Calculated properties

Ca2RhSi (Cmcm)
functional: r2SCAN meta-GGA
total spin moment: 0.00 μB/formula unit